SevenNet-0 (machine-learned potential) predicts that Na4IrO4 [I4/m] has a volume of the conventional unit cell of 256.3 Å³ and a number of atoms in the cell of 18.
MACE-MPA-0 (machine-learned potential) gives orthorhombic MgVPBr [#25] a cell volume of 101.5 Å³, a number of atoms in the cell of 4 and a volume per atom of 25.39 Å³.
MACE-MPA-0 (machine-learned potential) gives ZrTa2AlC2 [P63mc] a cell volume V of 167.2 Å³ and a number of atoms in the cell of 12.
SevenNet-0 (machine-learned potential) predicts that Ti2CuAl [P3m1] has a unit cell volume of 63.26 Å³ and a number of atoms in the cell of 4.
SevenNet-0 (machine-learned potential) predicts that orthorhombic Ca₂OBr₂ [#65] has a unit cell volume of 235.8 Å³ and a number of formula units Z of 2.
r²SCAN+U predicts that orthorhombic Mn₃ClF₅ [#65] has a cell volume of 517.3 Å³ and a number of formula units Z of 4.
DFT (r2SCAN) gives tetragonal Ti₅MoN₆ [#139] a cell volume (24 atoms) of 277.9 Å³.
DFT (PBEsol) gives L12 Fe3Pt [Pm-3m] a unit cell volume (4 atoms) of 49.94 Å³.
DFT (PBEsol) gives rhombohedral Co₅Pd₂Ni [#160] a cell volume V (hexagonal axes) of 279.7 Å³ and a number of atoms in the cell of 24.
hybrid DFT (HSE06) predicts that monoclinic InS₃ [#5] has a unit cell volume (Z = 4) of 470.4 Å³ and a volume per atom of 29.40 Å³.
DFT (r2SCAN) predicts that monoclinic V₁₀InGa [#12] has a unit-cell volume of 334.9 Å³ and a number of formula units Z of 2.
DFT (r2SCAN) gives monoclinic Y₂Rh₂Al [#15] a cell volume of 403.2 Å³ and a number of atoms in the cell of 20.
DFT (r2SCAN) predicts that KPaWO6 [Imma] has a conventional cell volume (Z = 4) of 634.3 Å³.
MACE-MPA-0 (machine-learned potential) predicts that monoclinic Ge₂CO₆ [#5] has a unit cell volume of 211.3 Å³ and a number of formula units Z of 2.
PBE+D3(BJ) gives orthorhombic ordered W₀.₅Mo₀.₅S₂ [#51] a cell volume of 208.2 Å³ and a number of atoms in the cell of 12.
DFT (r2SCAN) gives tetragonal Ta₂N₃ [#115] a cell volume V (5 atoms) of 51.05 Å³.
PET-OMat-S (machine-learned potential) gives triclinic NaAgHgSiSeTe₃ [#1] a conventional cell volume of 262.3 Å³ and a number of formula units Z of 1.
MACE-MPA-0+D3(BJ) (machine-learned potential) predicts that Sc3In2N5 [R-3m] has a volume of the unit cell (hexagonal axes) of 352.0 Å³ and a number of formula units Z of 3.
DFT (r2SCAN) predicts that Sr2Cu4GaSi3 [P-4m2] has a unit cell volume (Z = 1) of 175.2 Å³ and a volume per atom of 17.52 Å³.
LAK gives RuPtAl2 [P4/mmm] a conventional cell volume (Z = 1) of 55.41 Å³ and a volume per atom of 13.85 Å³.
PET-OMat-S (machine-learned potential) predicts that NbRuGa2 [I-4m2] has a unit cell volume of 123.7 Å³ and a number of formula units Z of 2.
DFT (r2SCAN) gives lautite (CuAsS) a cell volume V of 231.1 Å³ and a number of atoms in the cell of 12.
DFT (r2SCAN) gives orthorhombic ZrMoAl [#63] a unit cell volume of 430.1 Å³ and a number of formula units Z of 8.
DFT-LDA predicts that cubic LuRu [#221] has a volume of the unit cell (Z = 1) of 34.40 Å³ and a volume per atom of 17.20 Å³.
r²SCAN+U predicts that monoclinic magnesium manganite [#9] has a cell volume V of 600.9 Å³ and a number of atoms in the cell of 56.
DFT (r2SCAN) gives NbCo [Pmma] a conventional cell volume (4 atoms) of 55.66 Å³.
r²SCAN+rVV10 gives orthorhombic PtSc₂S₄ [#65] a conventional cell volume of 266.6 Å³, a number of atoms in the cell of 14 and a volume per atom of 19.04 Å³.
r²SCANh gives Mg16Sn16BiP31 [C2] a volume of the conventional unit cell of 3220 Å³, a number of formula units Z of 2 and a volume per atom of 25.16 Å³.
rev-vdW-DF2 predicts that TaNbRu2 [P4/mmm] has a unit cell volume of 63.38 Å³ and a number of formula units Z of 1.
PET-OMat-S (machine-learned potential) predicts that Fe13Ni [Amm2] has a conventional cell volume of 289.5 Å³ and a number of formula units Z of 2.
PET-OMAD-S (machine-learned potential) predicts that β-lutetium pyrosilicate has a cell volume V of 279.9 Å³, a number of formula units Z of 2 and a volume per atom of 12.72 Å³.
DFT (PBE) gives TiWGe2 [Pmm2] a conventional cell volume (4 atoms) of 63.74 Å³.